First-principles data

compound & symmetry & method & ⟨ε$_2$^inter⟩ (800–2500 nm) \\
\hline
Hf3Ru3GeSi2 & P-62m & r²SCAN & 23 \\
Al$_2$CaBa$_2$Ge$_2$ & Immm & r²SCAN & 11 \\
ScLaCa$_2$ & P4mm & r²SCAN & 44 \\
Rh$_9$Nb$_2$Ti & P4/mmm & r²SCAN & 37 \\